Task: estimate the r²SCAN result for Mo1 N2 Ti1 (No. 59).
Answer: magnetic moment 0.00 μB/formula unit

Q: What does GGA-PBE give for Al4 Ca1 Ni4 Pt4 (No. 139)?
A: The magnetic moment is 0.00 μB/formula unit.

Task: estimate the mTASK result for Ni2GeO4 (Fd-3m) (remark: other calculations of this phase find no net moment).
Answer: magnetic moment 4.00 μB/formula unit

Task: estimate the r²SCAN result for Ni4 Sr3 Ta3 (No. 166) (remark: the magnetic order is undecided).
Answer: magnetic moment 0.00 μB/formula unit

Task: estimate the r2SCAN+U result for YBi3Mn4O14 (R32).
Answer: magnetic moment 0.00 μB/formula unit

Q: What does r2SCAN+U give for Ag2 Fe2 Mn1 O12 P3 (No. 15)?
A: The magnetic moment is 0.00 μB/formula unit.

Task: estimate the HSE result for Ba2 S5 Y2 (No. 11).
Answer: magnetic moment 0.00 μB/formula unit

Q: What does r²SCAN give for Cr1 F2 O1 (No. 123) (remark: not the ground state)?
A: The magnetic moment is 2.0 μB/formula unit.

Task: estimate the r²SCAN result for O2 Zr3 (No. 40).
Answer: magnetic moment 0.00 μB/formula unit

Task: estimate the r2SCAN+D4 result for Ag1 Lu1 O1 Se1 (No. 100).
Answer: magnetic moment 0.00 μB/formula unit

Task: estimate the r2SCAN+D4 result for Si1 Te1 Ti1 (No. 129).
Answer: magnetic moment 0.00 μB/formula unit

Q: What does PBE+rVV10L give for O3 Ti1 V1 (No. 161)?
A: The magnetic moment is 0.00 μB/formula unit.

Task: estimate the r²SCAN result for Ag1 In2 O4 Rb1 (No. 194).
Answer: magnetic moment 0.00 μB/formula unit

Task: estimate the GGA-PBEsol result for Mn3Ni3Ge2 (R-3m) (remark: another spin order may be lower).
Answer: magnetic moment 5.31 μB/formula unit

Q: What does GGA-PBEsol give for Co5 Si3 (No. 65) (remark: other calculations of this phase find no net moment)?
A: The magnetic moment is 0.62 μB/formula unit.

Task: estimate the GGA-PBEsol result for Eu1 In2 Si2 (No. 99) (remark: another spin order may be lower).
Answer: magnetic moment 6.87 μB/formula unit

Q: What does HISS give for Mg3 Mn1 Se4 (No. 111)?
A: The magnetic moment is 0.00 μB/formula unit.

Q: What does r2SCAN+U give for SrNi2F6 (Fm-3m)?
A: The magnetic moment is 0.00 μB/formula unit.

Task: estimate the r²SCAN result for Ba16CrGe16Si15 (R3) (remark: the magnetic order is undecided).
Answer: magnetic moment 4.12 μB/formula unit

Task: estimate the r²SCAN result for Ag1 Pb1 Sb1 Sn1 Te4 (No. 47).
Answer: magnetic moment 0.00 μB/formula unit

Q: What does AM05 give for Au3 Mo1 (No. 59) (remark: another spin order may be lower)?
A: The magnetic moment is 0.81 μB/formula unit.

Task: estimate the r2SCAN+rVV10 result for Li2 Mn1 O4 V1 (No. 74).
Answer: magnetic moment 0.00 μB/formula unit

Task: estimate the r²SCAN result for Hf1 In1 N3 Zn1 (No. 36).
Answer: magnetic moment 0.00 μB/formula unit

Task: estimate the r2SCAN+rVV10 result for TbO(NO3) (Aem2) (remark: 4f moments left out).
Answer: magnetic moment 0.00 μB/formula unit

Q: What does r²SCAN give for Cr1 Li2 Nb1 O4 (No. 194)?
A: The magnetic moment is 0.00 μB/formula unit.

Q: What does r²SCAN give for Ga1 Ge1 Mg1 (No. 189)?
A: The magnetic moment is 0.00 μB/formula unit.

Q: What does SCAN give for CrCl2 (Pnnm) (remark: in its own antiferromagnetic order)?
A: The magnetic moment is 0.00 μB/formula unit.

Q: What does r2SCAN+rVV10 give for La3 Mn1 S6 (No. 36)?
A: The magnetic moment is 4.0 μB/formula unit.

Q: What does r²SCAN give for O2 W1 (No. 11)?
A: The magnetic moment is 0.00 μB/formula unit.

Q: What does r²SCAN give for Hf1 O3 Pb1 (No. 55)?
A: The magnetic moment is 0.00 μB/formula unit.

Task: estimate the r2SCAN+D4 result for As1 Mo1 Te1 (No. 166).
Answer: magnetic moment 0.00 μB/formula unit

Task: estimate the r2SCAN+rVV10 result for Bi1 I1 O3 Sr2 (No. 11).
Answer: magnetic moment 0.00 μB/formula unit